Ga3Se4 (space group P-43m) / r2SCAN+rVV10 / volume of the unit cell 176.9 Å³ / number of atoms in the cell 7
BGa3Al3Sb7 (space group R3m) / PET-OMat-S+D3(BJ) (machine-learned potential) / conventional cell volume (hexagonal axes) 1149 Å³ / number of atoms in the cell 42
monoclinic silver orthovanadate / r2SCAN+rVV10 / unit-cell volume (32 atoms) 451.2 Å³
Ba2Mg2As2O (space group C2/m) / r2SCAN meta-GGA / unit cell volume (Z = 2) 338.8 Å³